Simulation summary

PBEsol run on CdS [Cm] finished: unit cell volume = 396.9 Å³, number of formula units Z = 8
r2SCAN+rVV10 run on PdSeO3 [P21/m] finished: unit cell volume = 150.1 Å³, number of formula units Z = 2
r2SCAN run on ordered NaAgSe₀.₅Te₀.₅ [P6̄m2, no. 187] finished: unit cell volume (6 atoms) = 145.1 Å³
r2SCANh run on CdMg₂O₃ [P4₂/mmc, no. 131] finished: volume of the unit cell = 195.0 Å³, number of formula units Z = 2
PBE run on Co₁₅Cr₂Pr₂ [C2/m, no. 12] finished: cell volume V (38 atoms) = 494.8 Å³
PBE+SOC run on gamma-MoC [P-6m2] finished: unit cell volume (Z = 1) = 20.84 Å³
HSE06 run on Sr₃BaCl₄F₄ [I4mm, no. 107] finished: unit-cell volume = 552.6 Å³, number of formula units Z = 2
BLYP run on Mg2PbP2 [P-4m2] finished: conventional cell volume = 119.1 Å³, number of atoms in the cell = 5
PET-OMat-S (machine-learned potential) run on AgI [F-43m] finished: conventional cell volume = 291.2 Å³, number of atoms in the cell = 8
CHGNet 0.3.0 (machine-learned potential) run on PtLaSi₃ [Fmm2, no. 42] finished: cell volume (Z = 4) = 370.0 Å³, volume per atom = 18.50 Å³
r2SCAN run on Ti6C [P-31m] finished: cell volume V = 110.7 Å³, number of formula units Z = 1
r2SCAN+rVV10 run on alpha-SnO [P4/nmm] finished: unit-cell volume = 68.68 Å³, number of formula units Z = 2